Calculated properties

Within r2SCAN+rVV10, ordered CoTe$_{0.5}$Se$_{1.5}$ (C2/m) is found to have an unscreened Drude plasma energy of 3.42 eV, a minimum unscreened plasma energy over polarizations of 2.35 eV, a lowest bulk plasmon energy of 20.85 eV, an absorptance averaged over the solar spectrum in the opaque limit of 45 %, a visible light transmittance of a 10 nm film of 26 % and a hyperbolic bandwidth of 0.00 eV.

Within r2SCAN meta-GGA, CaIrCuGe$_2$ (I$\bar{4}$m2) is found to have an unscreened Drude plasma energy of 5.00 eV, a minimum unscreened plasma energy over polarizations of 4.90 eV, a lowest bulk plasmon energy of 16.14 eV, a localized surface plasmon resonance quality factor −ε$_1$/ε$_2$ at 633 nm of 0.80, an absorptance averaged over the solar spectrum in the opaque limit of 41 % and a visible light transmittance of a 10 nm film of 54 %.

Within r2SCAN meta-GGA, Y2Mg3Pd2 (C2/m) is found to have an unscreened Drude plasma energy of 4.20 eV, a minimum unscreened plasma energy over polarizations of 3.43 eV, a lowest bulk plasmon energy of 10.82 eV, a localized surface plasmon resonance quality factor −ε$_1$/ε$_2$ at 633 nm of 0.90, an absorptance averaged over the solar spectrum in the opaque limit of 32 % and a visible light transmittance of a 10 nm film of 39 %.

Within r2SCAN meta-GGA, Rh3AuGa2 (P4/mmm) is found to have an unscreened Drude plasma energy of 5.04 eV, a minimum unscreened plasma energy over polarizations of 3.97 eV, a lowest bulk plasmon energy of 17.81 eV, an absorptance averaged over the solar spectrum in the opaque limit of 40 %, a visible light transmittance of a 10 nm film of 21 % and a hyperbolic bandwidth of 0.00 eV.